Q: What does SevenNet-0 (machine-learned potential) give for TiMg6O8 in Fm-3m (ε = +1.5% along [001], all other strain components zero) (remark: without LO-TO splitting)?
A: The top zone-centre optical mode is 609 1/cm.

Task: estimate the r2SCAN+U result for CsFeO2 in Fd-3m (remark: has imaginary modes; without LO-TO splitting).
Answer: top zone-centre optical mode 845 1/cm